Calculated properties

CIN (space group Pmmn, #59) by HSE06+BSE → binding energy of the lowest direct exciton 1.853 eV, refractive index at 589 nm with excitons 1.945
tetragonal SiS2, +0.8% (001) biaxial strain by G0W0+BSE → binding energy of the lowest direct exciton 0.289 eV, energy of the lowest bright exciton 4.621 eV, refractive index at 589 nm with excitons 2.387
Cs2TeO2F4 (space group I4/mmm), at 1 GPa by HSE06+BSE → binding energy of the lowest direct exciton 2.963 eV, energy of the lowest bright exciton 2.974 eV